{"compound": "Li2CdCoF6", "space_group": "R3", "method": "r²SCAN+U", "conduction-band effective mass [m0]": 0.58}
{"compound": "Ta2Pd9Zn", "space_group": "P4/mmm", "method": "r2SCAN meta-GGA", "mean Bader charge on tantalum atoms [e]": 1.63, "mean Bader charge on palladium atoms [e]": -0.42, "mean Bader charge on zinc atoms [e]": 0.50}